Computed values

| Crystal | Space group | System | Functional | Remark | Result |
|---|---|---|---|---|---|
| Cu2KSe2 | I4/mmm, No. 139 | - | r2SCAN | - | minimum over directions of the r2SCAN phonon-limited resistivity ρ at room temperature 33.09 μΩ cm |
| Cr7Si | Pm-3 | - | PBEsol | - | volume 11 A^3/atom |
| HgK6Se4 | P63mc, No. 186 | - | r²SCAN+rVV10 and r²SCAN | - | band center of the strongest IR absorption 126 cm⁻¹; integrated intensity of the strongest infrared absorption band 312 km/mol; summed IR intensity ΣI_IR 1203 km/mol; maximum polar LO phonon wavenumber 190 cm⁻¹ |
| SD-Li2PO2N | - | - | r2SCAN | - | average electron effective mass 0.60 m_0 |
| ordered Hf0.5Zr0.5O2 | I41/a, No. 88 | - | GW (G0W0 from r²SCAN) | - | computed smallest valence-to-conduction band separation at the same k-point 6.47 eV; quasi-particle pole strength at the valence band top 0.78; CBM quasiparticle weight Z 0.82; computed energy gap including spin-orbit interaction 6.43 eV; computed lowest direct energy gap with spin–orbit effects 6.47 eV |
| LiSbF4 | P213, No. 198 | - | r2SCAN | - | volume 13 A^3/atom |
| GdAt2Cl | C2/m, No. 12 | - | r²SCAN+rVV10 | - | total magnetic moment per atom 0.0 Bohr magnetons per atom |
| Al4Pd3Ir | R3, No. 146 | - | optB88-vdW | - | DOS near EF (about ±0.4 eV) 0.382 states/eV per atom |
| AlAgTe2 | P-4m2, No. 115 | - | r²SCAN+rVV10 | - | formation energy from the elements -0.4 eV atom⁻¹ |
| Cu6KP2 | P4/mmm, No. 123 | - | r2SCAN | - | plasma frequency ωp 4.61 eV; √⟨v_F²⟩ 6.22 ×10⁵ m/s; figure of merit ρ0λ 15.7 ×10⁻¹⁶ Ω m²; smallest principal plasma frequency 1.27 eV; maximum Drude plasma frequency 5.58 eV; product of bulk resistivity and mean free path (ρ0λ) along the optimal axis 10.8 ×10⁻¹⁶ Ω m² |
| Al5PAs3Sb | Imm2, No. 44 | - | PBEsol | - | volume 23 A^3/atom |
| Ag4Ge2S4TeSe | Cm, No. 8 | - | HSE06 | - | volume 25 A^3/atom |
| CoBiS | Pmn21 | - | LDA | - | B0 122 GPa |
| AuRh2Hf | P4/mmm, No. 123 | - | r2SCAN | - | shear modulus G 105 GPa; Young's modulus of elasticity 272 GPa; Poisson's coefficient ν 0.29; density 15.3 g/cm³; incompressibility K 219 GPa; elastic anisotropy index Aᵁ 0.37 |
| La2Li2Si3 | Cmcm, No. 63 | - | r2SCAN | - | computed band gap 0.0 eV |
| hexagonal Co(0001)/matlockite-type PbBrF(001) junction | - | - | r²SCAN+rVV10 | - | shortest interatomic distance across the interface 2.57 angstrom; dipole-induced potential shift at the interface 0.0243 eV |
| cubic LaS(100)/cubic YSe(100) junction | - | - | r²SCAN+rVV10 | - | work of separation 1.48 J m-2; shortest interatomic distance across the interface 2.76 angstrom; interfacial contact potential -0.552 eV |
| amorphous Al–La–O (38 at.% Al, 2 at.% La and 60 at.% O) | - | - | r²SCAN+rVV10 | a learned potential made the glass | harmonic phonon specific heat at 100 K 0.208 J g⁻¹ K⁻¹; harmonic phonon specific heat at 150 K 0.366 J g⁻¹ K⁻¹; harmonic phonon specific heat at 200 K 0.507 J g⁻¹ K⁻¹; harmonic phonon specific heat at 250 K 0.624 J g⁻¹ K⁻¹; harmonic phonon specific heat at room temperature 0.717 J g⁻¹ K⁻¹; harmonic phonon specific heat at 400 K 0.844 J g⁻¹ K⁻¹ |
| Nb2HfB6 | P6/mmm, No. 191 | - | r2SCAN | - | Im ε_inter at ħω = 0.5 eV 80; Im ε_inter at ħω = 0.75 eV 37; Im ε_inter at ħω = 1 eV 28; Im ε_inter at ħω = 1.25 eV 23; Im ε_inter at ħω = 1.5 eV 20; Im ε_inter at ħω = 2 eV 13 |
| ordered InBr2.5Cl0.5 | P1, No. 1 | - | LDA | doubtful: it includes the strain energy of another functional's geometry | formation energy from the elements -1.2 eV atom⁻¹ |
| RbC3O3N7 | Pca21 | - | r²SCAN shifted to the HSE06 gap | - | direct absorption edge (α = 1 μm⁻¹) 3.45 eV; computed onset energy in excess of the band gap Eg 0.01 eV; direct absorption edge (α = 10 μm⁻¹) 4.77 eV; α at 589 nm (direct transitions only) 0.00 per μm; ideal solar conversion efficiency of a 0.5 micron thick PV cell without phonon-assisted absorption 1.4 % |
| SnC5ONH4SCl | P-1, No. 2 | - | r²SCAN+rVV10 | - | formation energy from the elements -0.2 eV atom⁻¹ |
| ordered Ba0.5Ca0.5As | P-6m2, No. 187 | negative charge carriers (e⁻) | r²SCAN+SOC | The undoped crystal's own electrons and holes change the coefficient by 10 μV/K or more up to 10¹⁸ per cm³ at 300 K, up to 10¹⁹ at 600 K and up to 10¹⁹ at 900 K, and the second set's often at heavier doping and lower temperature too. Those values hang on the gap, and on giving electrons and holes the same relaxation time. r2SCAN usually makes a gap too narrow. HSE06 gives these bands a gap of 0.44 eV | Seebeck coefficient at 600 K and a carrier concentration of 1e+18 cm⁻³ -149 uV/K; Seebeck coefficient at 600 K and a carrier concentration of 1e+19 cm⁻³ -204 uV/K; Seebeck coefficient at 600 K and a carrier concentration of 1e+20 cm⁻³ -115 uV/K |
| Ga4Rh2LaSr | Amm2, No. 38 | - | r2SCAN | - | volume-specific absorption cross-section σ_abs/V of a small sphere in H₂O (400–700 nm) 20 μm²/μm³; volume-specific absorption cross-section σ_abs/V of a small sphere in H₂O (700–1350 nm) 5.9 μm²/μm³ |
| V2CaO6 | C2/m, No. 12 | native vanadium interstitial | r²SCAN with HSE06 band edges | - | number of unpaired electrons in the -1 charge state 4 |
| Rh2NiK2O6 | C2/m, No. 12 | - | r²SCAN+U | - | average atomic basin volume of potassium from Bader analysis 17.7 Å3; average atomic basin volume of nickel from Bader analysis 8.9 Å3; average atomic basin volume of rhodium from Bader analysis 11.5 Å3; average atomic basin volume of oxygen from Bader analysis 12.7 Å3 |
| AgCu4NiBi2 | Pm | - | PET-OMat-S (machine-learned potential) | - | lowest ω_opt(Γ) (< 0 if imaginary) 50.93 cm⁻¹ |
| Pd3TlO4 | Fm-3m, No. 225 | - | HSE06 | - | computed smallest valence-to-conduction band separation at the same k-point 2.74 eV; computed energy gap including spin-orbit interaction 1.97 eV; computed lowest direct energy gap with spin–orbit effects 1.97 eV |
| Cd3Ti4B6 | P-6m2, No. 187 | - | r2SCAN | - | density 6.34 g/cm³; energy relative to the most stable decomposition products 4 meV per atom; cohesive energy Ec 5.33 eV atom⁻¹; D(EF) 0.17 per eV per atom |
| Ir2AgAuSn8 | I4/mmm | - | HSE06 | - | computed band gap 0.0 eV |
| TbCsS2 | R-3m, No. 166 | negative charge carriers (e⁻) | HSE06 | - | Seebeck coefficient at 600 K and a carrier concentration of 1e+18 cm⁻³ -600 uV/K; Seebeck coefficient at 600 K and a carrier concentration of 1e+19 cm⁻³ -403 uV/K; Seebeck coefficient at 600 K and a carrier concentration of 1e+20 cm⁻³ -212 uV/K; Seebeck coefficient at 600 K and a carrier concentration of 1e+21 cm⁻³ -69 uV/K |
| Rh3Sc2Si | P63/mmc, No. 194 | - | r2SCAN | - | color coordinate L* 81; CIELAB a* -1; b* -1; CIELAB chroma C* 1 |